With Boltzmann equation in r2SCAN+U, we obtain for hexagonal MoBO3 (P6_3/m) a share of the lattice thermal conductivity that is tunnelling between modes at 300 K by the Boltzmann equation in r2SCAN+U of 0.58 % and a mean width of the phonons, as a share of their frequency, at 300 K by the Boltzmann equation in r2SCAN+U of 0.75 %.